When Ac2SnI2 (R-3m) is calculated with rev-vdW-DF2, the energy of formation is -1.21 eV/atom.

We ran PBE on scandium indium nitride (ScInN$_2$) (No. 160) and found that its lowest optical phonon at the zone centre (negative if imaginary) is 108.5 cm⁻¹.

We ran HSE06 momentum matrix elements and transition energies on Al$_{30}$In$_6$N$_{36}$ doped with magnesium and found that its radiative electron capture coefficient is 0.621 10⁻¹³ cm³/s.

When Ti$_3$CN (No. 12) is calculated with r2SCAN, the density is 4.82 g/cm³, the cohesive energy is 6.61 eV/atom and the states at Fermi level is 0.34 per eV per atom.

Measurements on ScCuSi (Pnma) find a density of 4.81 g/cm³ (TiNiSi type, X-ray density, X-ray diffraction). When ScCuSi (Pnma) is calculated with r2SCAN, the density is 4.87 g/cm³, the energy above competing phases is -42 meV/atom, the cohesive energy is 4.89 eV/atom and the states at Fermi level is 0.30 per eV per atom.

When BaSeF (No. 64) is calculated with HSE06, the computed least direct gap is 2.63 eV.

When RhGa$_3$ intermetallic (No. 221) is calculated with PBEsol, the computed band gap is 0.00 eV.

We ran MEAM (force field) on the (110) rock-salt titanium(III) nitride surface (No. 225) (13.4 Å film) and found that its surface energy is 2.46 J/m2.

When Ge$_2$Si (No. 141) is calculated with PBEsol, the lowest optical phonon at the zone centre (negative if imaginary) is 80.45 cm⁻¹, the mean lattice thermal conductivity at 300 K is 49.20 W/(m K) and the lattice thermal conductivity across the c axis at 300 K is 55.14 W/(m K).

When full-Heusler AuBa$_2$Sb is calculated with HSE06, the bulk modulus in HSE06 is 33 GPa, the shear modulus in HSE06 is 19 GPa and the Young's modulus in HSE06 is 48 GPa.

When titanium (Ti) (No. 191) (-1.5% biaxial strain in the (0001) plane) is calculated with PET-OMat-S (machine-learned potential), the lowest optical phonon at the zone centre (negative if imaginary) is 74.63 cm⁻¹.

We ran r²SCAN+rVV10 on rubidium iodate (RbIO$_3$) (No. 160) and found that its change of the mean refractive index with pressure is 39.72 10⁻³ per GPa, its largest stress-optic coefficient is 42.5 per TPa, its largest acousto-optic figure of merit for longitudinal sound is 75.98 10⁻¹⁵ s³/kg and its largest Brillouin figure n⁷p²/ρv is 1426.5 10⁻⁹ m² s/kg.